Computed values

With DFT (r2SCAN), we obtain for Nb2Mn3Si (P6_3/mmc, no. 194) a real part of the dielectric constant at a wavelength of 633 nm of -2.3 and an optical dielectric constant (imaginary part, 633 nm) of 31.